DFT (r2SCAN) run on orthorhombic ordered InP0.2As0.8 in Imm2, No. 44 finished: unit cell volume (20 atoms) = 558.5 Å³
SevenNet-l3i5 (machine-learned potential) run on Na2PdF6 in P-3m1 finished: unit cell volume (9 atoms) = 117.5 Å³